According to r2SCAN+SOC, ordered GaP0.5Sb0.5 (space group P3m1, no. 156) has a DOS within ~0.2 eV of E_F of 0.022 states/eV per atom.
According to HSE06+SOC, p-type transport in ordered Ga0.5Al1.5O3 (space group P-1, no. 2) has a maximum PF/τ at room temperature of 11 ×10¹⁰ W/(m K² s), a maximum PF/τ at 600 K of 24 ×10¹⁰ W/(m K² s) and a maximum PF/τ at 900 K of 29 ×10¹⁰ W/(m K² s).
According to r2SCAN+U, CoMoF6 (space group R-3) has a formation energy per atom of -2.59 eV/atom.
At the r²SCAN level, AlO3Si (space group P-31m, no. 162) (calculated at 600 K) shows a lattice thermal conductivity along the a axis of 28 W m⁻¹ K⁻¹, a b-axis lattice thermal conductivity of 28 W m⁻¹ K⁻¹ and a lattice thermal conductivity along [001] of 18 W m⁻¹ K⁻¹.
At the r²SCAN level, a self-trapped hole (STH) in ordered ZnSe0.8S0.2 (space group R3m, no. 160) (remark: no self-trapped carrier was found) shows a self-trapping energy of 0.00 eV.
At the r2SCAN+rVV10 level, C9H14ClNO4 (space group P-1, no. 2) shows a band gap pressure coefficient of 20.3 meV/GPa, a calculated dE_g/d ln V of -0.24 eV, a calculated volume deformation potential of the minimum direct band gap of 0.02 eV and a B of 11.7 GPa.
At the r2SCAN+rVV10 level, CsGeTaSe5 (space group P-1) shows a main component V_zz of the EFG tensor at Cs of 5.08 ×10²¹ V/m², a cesium electric field gradient (EFG) asymmetry parameter of 0.53, a Cs quadrupolar coupling magnitude of 0.422 MHz, a maximum cesium nuclear quadrupole resonance (NQR) frequency of 0.088 MHz, a main component V_zz of the EFG tensor at Ge of 4.36 ×10²¹ V/m² and a germanium electric field gradient (EFG) asymmetry parameter of 0.67.
At the HSE level, F on O's site in Ba2CaC6O6N6 (space group R-3) (remark: further charges may be stable) shows a transition level (+1/−1) above E_v of 3.77 eV and a transition level (+1/−1) below E_c of 2.26 eV.